Calculated properties

V4Al2CN [P-3m1]; r2SCAN; conventional cell volume: 93.84 Å³; number of atoms in the cell: 8
MgBr2 [P-3m1]; revPBE (remark: it relaxed far from the starting structure); cell volume V: 115.7 Å³; number of formula units Z: 1
RbKCu2F6 [P4/m]; HSE06; unit cell volume: 143.6 Å³; number of atoms in the cell: 10
Ru2Ni2Cu2AlGa [P4mm]; PET-OMat-S (machine-learned potential); unit cell volume (8 atoms): 100.1 Å³; volume per atom: 12.51 Å³
Cd2Mn3O8 [C2/m]; LDA; volume of the unit cell: 278.8 Å³; number of formula units Z: 2; volume per atom: 10.72 Å³
SnZrSi2O7 [C2]; r2SCAN; cell volume: 281.2 Å³; number of atoms in the cell: 22; volume per atom: 12.78 Å³
barium monogermanide [Cmcm]; PBE; unit cell volume (Z = 4): 270.4 Å³; volume per atom: 33.80 Å³
Ga16Sn7GeO40 [Pmm2]; r2SCANh; unit cell volume: 741.8 Å³; number of formula units Z: 1